Al2Pt2CoCrTi2 in P-4m2, No. 115 by r2SCAN meta-GGA → elastic constant (C11) 335 GPa, elastic constant (C12) 87.5 GPa, elastic constant (C13) 143 GPa, elastic constant (C33) 272 GPa, elastic constant (C44) 118 GPa, elastic constant (C66) 72.4 GPa
BaCaZnAs2 in Cmc21 by r2SCAN+rVV10 and r2SCAN → elastic constant (C11) 110 GPa, elastic constant (C12) 39.8 GPa, elastic constant (C13) 25.5 GPa, elastic constant (C22) 93.4 GPa, elastic constant (C23) 30.4 GPa, elastic constant (C33) 66.5 GPa